{"compound": "trigonal Ti5NbC6", "space_group": "P-3m1, trigonal", "method": "r2SCAN+SOC", "unit cell volume [Å³]": 124.0, "number of atoms in the cell": 12}
{"compound": "orthorhombic AlCu5Ni6", "space_group": "Immm, orthorhombic", "method": "r2SCAN", "unit cell volume [Å³]": 264.4, "number of formula units Z": 2}
{"compound": "tetragonal Ag2RhNb", "space_group": "P4/mmm, tetragonal", "method": "LDA", "unit cell volume (4 atoms) [Å³]": 62.59}
{"compound": "monoclinic Zn2CaCs2Se3S", "space_group": "Cm, monoclinic", "method": "PET-OMAD-S+D3(BJ) (machine-learned potential)", "unit cell volume (18 atoms) [Å³]": 470.8, "volume per atom [Å³]": 26.16}
{"compound": "Sr3Mn4O9", "space_group": "P-6m2", "method": "r2SCAN+U", "unit cell volume [Å³]": 199.2, "number of formula units Z": 1}
{"compound": "orthorhombic Li2SiTe3", "space_group": "Imm2, orthorhombic", "method": "TM", "unit cell volume (12 atoms) [Å³]": 341.7}
{"compound": "RaMoO4", "space_group": "I41/a", "method": "r2SCAN", "unit cell volume (Z = 4) [Å³]": 429.6, "volume per atom [Å³]": 17.90}
{"compound": "orthorhombic SnGaAg2Sr", "space_group": "Imm2, orthorhombic", "method": "PET-OMAD-S (machine-learned potential)", "unit cell volume [Å³]": 226.8, "number of formula units Z": 2}